RbThS2F in P21/m | r2SCAN+rVV10 | volume of the unit cell (Z = 2): 284.6 Å³ | volume per atom: 28.46 Å³
RuZr₄B₂As in I4/mcm | r2SCAN | volume of the unit cell (Z = 4): 506.6 Å³